Simulation summary

r2SCAN hyperfine tensors in a cluster-correlation expansion predicts that the NV defect (q = −1) in 3.55% C-13 diamond with one Ge in the cap position has a Ramsey time T2* of 0.326 µs and a Hahn-echo time T2 of 0.286 ms.